Computed values

* cubic GaN(111)A with a ZnO(0001)B overlayer: r2SCAN+rVV10 with HSE06 band edges valence band offset (film relative to the substrate) -0.287 eV, conduction band offset (film relative to the substrate) -0.769 eV [observed: the interface of GaN with ZnO: valence band offset 0.8 eV (GaN's edge is the higher, (0001) face, after Ar+ sputtering, metallic Ga clusters present); the interface of ZnO with GaN: conduction band offset 0.53 eV (in size, (0001) face, sputtered polycrystalline ZnO on GaN(0001), type II, photoemission)]
* Pnma GeSe(001) on Pn-3m SiC2N4(110): r2SCAN+rVV10 with HSE06 band edges valence band offset (film relative to the substrate) 2.37 eV, conduction band offset (film relative to the substrate) -1.86 eV
* Cu2CdSnTe4(001) with an As2Te3(201) overlayer: r2SCAN+rVV10 with HSE06 band edges valence band offset (film relative to the substrate) -0.390 eV, conduction band offset (film relative to the substrate) -0.237 eV
* Ba2OTe(001) with a SrZnF4(001) overlayer: r2SCAN+rVV10 with HSE06 band edges valence band offset (film relative to the substrate) -5.36 eV, conduction band offset (film relative to the substrate) -0.119 eV
* I41/amd HfSiO4(100) on Pnma Ca2GeO4(101): r2SCAN+rVV10 with HSE06 band edges valence band offset (film relative to the substrate) -0.35 eV, conduction band offset (film relative to the substrate) 1.48 eV
* Na2Te(111) with a rhombohedral Ga2O3(0001) overlayer: r2SCAN+rVV10 with HSE06 band edges valence band offset (film relative to the substrate) -1.25 eV, conduction band offset (film relative to the substrate) 0.66 eV
* C2/c Ta2O5(100) on Cmc21 Si2N2O(100): r2SCAN+rVV10 with HSE06 band edges valence band offset (film relative to the substrate) -0.87 eV, conduction band offset (film relative to the substrate) -2.83 eV
* CdSiAs2(110) with a ZnSnP2(110) overlayer: r2SCAN+rVV10 with HSE06 band edges (remark: not checked against measurements) valence band offset (film relative to the substrate) -0.18 eV, conduction band offset (film relative to the substrate) 0.09 eV